First-principles data

YRhSi2 in Cmcm, no. 63 by r2SCAN meta-GGA -> interband ε2 at 0.5 eV 42, interband ε2 at 0.75 eV 32, interband ε2 at 1 eV 24, interband ε2 at 1.25 eV 16, interband ε2 at 1.5 eV 13, interband ε2 at 2 eV 12
NaCuH3 in P-1, no. 2 by r2SCAN meta-GGA -> number of electrons in occupied 3d states per Cu atom 9.8, Cu 3d-band center vs. VBM (occupied states) -2.39 eV, number of electrons in occupied 1s states per H atom 1.3, H 1s-band center vs. VBM (occupied states) -5.40 eV
Ba2PN3 in P-1, no. 2, at T = 600 K by r2SCAN meta-GGA -> median phonon MFP for thermal transport 5.0 nm, median group velocity vg of the heat carriers 2.5 km/s, median phonon scattering time for heat-carrying modes 2.0 ps
Y3Sc3Ni in C2/m, no. 12 by r2SCAN meta-GGA -> enthalpy of formation 0.0 eV per atom
Ba7AsS5 in Cmcm, no. 63 by r2SCAN+rVV10 -> magnetization M 0.1 Bohr magnetons per atom
Fr3NpCl6 in C2/m, no. 12 by r2SCAN+rVV10 -> volume magnetization μ0M 0.12 T
La3MoO7 in P2_12_12_1, no. 19 by r2SCAN+U -> B/G 2.01, longitudinal wave velocity 5.57 km/s, transverse sound velocity 3.05 km/s, Debye velocity 3.40 km/s, Debye temperature TD 411 K, minimum lattice contribution to the thermal conductivity 1.1 W/m·K
Cd2ZnO3 in Imm2, Zn on Cd's site, in the growth that favours it most by r2SCAN with HSE06 band edges -> defect formation energy ΔHD,q (q = +2, EF = EV) 0.88 eV
Ag6AuSn in Pmm2, no. 25 by r2SCAN meta-GGA -> 4d-projected local density of states at the Fermi level per eV per silver atom 0.047, 5d-projected local density of states at the Fermi level per eV per gold atom 0.054, 5s-projected local density of states at the Fermi level per eV per tin atom 0.091, 5p-projected local density of states at the Fermi level per eV per tin atom 0.55
AgTaS3 in Cmcm, no. 63, silver self-interstitial (Ag_{i}) by r2SCAN with HSE06 band edges -> (1+/0) CTL above the VBM 0.36 eV, (1+/0) CTL below the CBM 0.03 eV
BaCuP in I4_1md, no. 109 by r2SCAN meta-GGA -> valence-band separation Ev1 − Ev2 0.35 eV
CrGa2 in P4/mmm, no. 123 by r2SCAN meta-GGA -> σ_abs/V for a small spherical nanoparticle in water at λ = 400–700 nm 8.0 μm²/μm³, σ_abs/V for a small spherical nanoparticle in water at λ = 700–1350 nm 5.2 μm²/μm³
TiNb2N3 in P-6m2 by mBEEF (remark: doubtful: it includes the strain energy of another functional's geometry) -> enthalpy of formation -1.4 eV per atom
BiMnInO6 in P-31c, no. 163 by r2SCAN+U -> effective hole mass parallel to the ab plane 11 m_0, hole mass parallel to the c-axis 4.3 m_0
Ag3AsS3Te in R3m, no. 160 by HSE12s -> computed band gap 1.8 eV
La4Zn2Al in R-3m, no. 166 by PET-OMat-S (machine-learned potential) -> modulus of rigidity (Hill average) 11.90 GPa, Hill Young's modulus EH 32.20 GPa, elastic stiffness c11 57.77 GPa, elastic stiffness c12 36.11 GPa, elastic stiffness c13 16.96 GPa, elastic stiffness c33 73.69 GPa
Am2O2I in C2/m, no. 12 by HSE06 hybrid DFT -> computed direct band gap 0.56 eV
NiZr2S4 in Fd-3m, no. 227 by r2SCAN meta-GGA -> interband ε2 at 0.5 eV 23, interband ε2 at 0.75 eV 22, interband ε2 at 1 eV 31, interband ε2 at 1.25 eV 26, interband ε2 at 1.5 eV 17, interband ε2 at 2 eV 6.8
Ga3AlBAs5 in Imm2, (100) surface, 5.8 Å film by r2SCAN meta-GGA -> specific surface energy 0.8 J/m²
BaSi(PO4)2 in C2/m, no. 12, silicon vacancy (V_{Si}) by r2SCAN with HSE06 band edges (remark: further charges may be stable) -> number of unpaired electrons in the -2 charge state 2, number of unpaired electrons in the -3 charge state 1, number of unpaired electrons in the -4 charge state 0.00
LaNi4Bi12 in Im-3, no. 204 by r2SCAN+rVV10 -> nearest-neighbour bond length d(Ni–Bi) 2.66 Å, nearest-neighbour bond length d(La–Bi) 3.55 Å
Sr14Nb6O29 in P1, no. 1 by HSE06 hybrid DFT -> enthalpy of formation -3.0 eV per atom
NbMo2C2N in Amm2, no. 38 by DFT (PBEsol) -> lowest q = 0 optical phonon frequency ν_opt (minus sign if imaginary) 255.9 cm⁻¹
Sc2Pt4GaAl in P4/mmm, no. 123 by r2SCAN meta-GGA -> mean Bader effective charge QB of Sc 1.68 e, mean Bader effective charge QB of Pt -1.46 e, mean Bader effective charge QB of Ga 0.58 e, mean Bader effective charge QB of Al 1.90 e
Ir2ZnSi in P4/mmm, no. 123 by r2SCAN meta-GGA -> reflectance at a wavelength of 450 nm 42 %, reflectance at a wavelength of 550 nm 47 %, reflectance at a wavelength of 633 nm 46 %, reflectance at a wavelength of 650 nm 46 %
Li2ReI6 in P-31m, no. 162 by r2SCAN+rVV10 (remark: not the ground state) -> hole effective mass mh* harmonically averaged over directions 1.191 m_0, modulus of rigidity (Hill average) 7.67 GPa, Hill Young's modulus EH 19.44 GPa, elastic stiffness c11 37.73 GPa, elastic stiffness c12 9.80 GPa, elastic stiffness c13 3.87 GPa
CePtBr6 in C2/m by r2SCAN+rVV10 -> nearest-neighbour bond length d(Pt–Br) 2.46 Å, nearest-neighbour bond length d(Ce–Br) 2.69 Å
AgBiSbS4 in Imma, no. 74 by r2SCAN+rVV10 -> average QTAIM atomic volume of Ag 22.8 Å^3, average QTAIM atomic volume of Bi 21.7 Å^3, average QTAIM atomic volume of Sb 18.1 Å^3, average QTAIM atomic volume of S 27.5 Å^3
TiSeO5 in C2/c, no. 15 by r2SCAN meta-GGA -> average nearest-neighbor distance at the 6-coordinate Ti site 1.968 Å
AuIn in Pnma, no. 62, +2.4% axial strain in the [100] direction by r2SCAN meta-GGA -> density of states within about 0.2 eV of the Fermi energy 0.302 states/eV per atom, σ (uniaxial, tension positive) 0.486 GPa
Ba2PtAl in R3m, (11-20) surface, 8.9 Å film by HSE06 hybrid DFT -> density of states within about 0.2 eV of the Fermi energy 0.539 states/eV per atom
C4H16Cl4CuN2O2 in C2/c, no. 15 by r2SCAN+rVV10 -> distance to the convex hull 87 meV per atom, cohesive energy Ec 3.77 eV per atom, crystal density 1.85 g cm⁻³